Simulation summary

With hybrid DFT (HSE06), we obtain for MgBa$_2$Te$_3$O$_{12}$ [R$\bar{3}$m, No. 166] a calculated band gap of 3.54 eV.
Calculations on GaAg$_5$ [C2/m, No. 12] with DFT (r2SCAN) yield a states at the Fermi level of 0.28 per eV per atom.
Calculations on AgPd$_5$P [P4/mmm, No. 123] with TASK yield a reflectance at 589 nm of 56.47 %, a refractive index at 589 nm of 2.513, an extinction coefficient at 589 nm of 3.279, a refractive index at 193 nm of 1.262 and an extinction coefficient at 193 nm of 1.375.
Calculations on ZnPdCa$_2$ [P4/mmm, No. 123] with DFT (r2SCAN) yield a unscreened plasma energy of free electrons of 5.97 eV, a least unscreened plasma energy over polarisations of 5.28 eV, a lowest plasmon of 10.11 eV, a plasmonic quality −ε1/ε2 at 633 nm of 1.2, a sunlight absorbed by an opaque piece of 31 % and a daylight through a 10 nm film of 52 %.